## HfSiC2 (space group R3m)
GGA-PBEsol results
frequency of the lowest Γ-point optical mode (negative values denote imaginary frequencies): 124.8 cm-1

## TiTaGe (space group I4/mmm)
MACE-MPA-0 (machine-learned potential) results
frequency of the lowest Γ-point optical mode (negative values denote imaginary frequencies): 108.5 cm-1

## LiPtIn2 (space group Fm-3m)
r²SCAN results
frequency of the lowest Γ-point optical mode (negative values denote imaginary frequencies): 109.7 cm-1
electron-phonon coupling strength λ: 0.403
electron mean free path at 300 K: 13.96 nm

## Ba3Lu2O7 (space group I4/mmm), (110) biaxial strain, ε = +1%
MACE-MPA-0 (machine-learned potential) results
frequency of the lowest Γ-point optical mode (negative values denote imaginary frequencies): 41.18 cm-1